{"compound": "Pd-Pt-Ni compound PdPt2Ni9", "space_group": "P4/mmm", "method": "r²SCAN", "total magnetic moment [μB/formula unit]": 8.23}
{"compound": "potassium rhenium sulfide (K3ReS4)", "space_group": "Cmc2_1", "method": "r²SCAN+rVV10", "total magnetic moment [μB/formula unit]": 0.00}
{"compound": "Ba2Ni2O7SSr4", "space_group": "P-1", "method": "GAM", "remark": "another spin order may be lower", "total magnetic moment [μB/formula unit]": 4.0}
{"compound": "Ca2Pd3Ga", "space_group": "R-3m", "method": "r²SCAN", "total magnetic moment [μB/formula unit]": 0.00}
{"compound": "Co-Pt-Ni compound CoPt4Ni", "space_group": "P4/mmm", "method": "LDA", "total magnetic moment [μB/formula unit]": 3.63}
{"compound": "Sc-Ru-Al compound Sc2RuAl3", "space_group": "P6_3/mmc", "method": "r²SCAN", "remark": "the magnetic order is undecided", "total magnetic moment [μB/formula unit]": 0.46}
{"compound": "pyrochlore yttrium dititanate", "method": "r²SCANh", "total magnetic moment [μB/formula unit]": 0.00}
{"compound": "1T-CrTe2", "space_group": "P-3m1", "method": "vdW-DF", "total magnetic moment [μB/formula unit]": 2.45}